| Crystal | Symmetry | Method | Result |
|---|---|---|---|
| CuAg2F6 | P2_1/c, No. 14 | DFT (r2SCAN) | unit cell volume (18 atoms) 244.1 Å³ |
| Sb2S3 | P-3m1, No. 164 | PET-OMat-S+D3(BJ) (machine-learned potential) | unit cell volume (5 atoms) 120.6 Å³ |
| VMoC2 | P6_3/mmc, No. 194 | DFT (PBEsol) | conventional cell volume (8 atoms) 77.23 Å³ |
| SnZr4S8 | R-3m, No. 166 | DFT (r2SCAN) | conventional cell volume (hexagonal axes) 943.0 Å³; number of atoms in the cell 39; volume per atom 24.18 Å³ |
| Co2LiSi | Fm-3m, No. 225 | DFT (PBEsol) | cell volume V (16 atoms) 157.6 Å³ |
| Gd2Ge2O7 | P1 | DFT (r2SCAN) | unit cell volume (66 atoms) 859.3 Å³ |
| Ga5InSe6 | Cm, No. 8 | PET-OMat-S+D3(BJ) (machine-learned potential) | conventional cell volume (Z = 2) 607.1 Å³ |
| NbTiBa2O6 | P4/mmm, No. 123 | PET-OMat-S (machine-learned potential) | unit cell volume 137.6 Å³; number of atoms in the cell 10 |
| HgBaAs | P6_3/mmc, No. 194 | DFT (PBEsol) | volume of the conventional unit cell 175.6 Å³; number of atoms in the cell 6 |
| PtSnHfTe6 | Cm, No. 8 | DFT (PBEsol) | cell volume V (18 atoms) 511.8 Å³; volume per atom 28.43 Å³ |
| Pb3Ba | R-3m, No. 166 | PET-MAD-S 1.6 (machine-learned potential) | unit cell volume (hexagonal axes, Z = 9) 1235 Å³ |
| wurtzite InP | P63mc | DFT (LDA) | unit cell volume (4 atoms) 98.62 Å³ |
| AlCuAg | P2_1/m, No. 11 | DFT (r2SCAN) | unit cell volume 86.84 Å³; number of formula units Z 2 |
| KHO | Cmc21 | DFT (r2SCAN) | unit cell volume (12 atoms) 163.0 Å³ |
| Au2CsPS4 | I222, No. 23 | r2SCAN+rVV10 | unit-cell volume (16 atoms) 428.6 Å³; volume per atom 26.79 Å³ |
| MoKCs2Br6 | Fm-3m, No. 225 | DFT (r2SCAN) | cell volume (Z = 4) 1486 Å³ |